DFT results

| Compound | Method | Remark | θc [degrees] |
|---|---|---|---|
| W(110) on LiTaO3(11−20) (lithium niobate structure) | r²SCAN+rVV10 | this method failed a lab check: a work of adhesion's change between two substrates | 117 |